{"compound": "BaFe(BO3)2", "space_group": "P-1", "method": "r2SCAN + SOC", "magnetic anisotropy energy [meV per magnetic atom]": 0.89}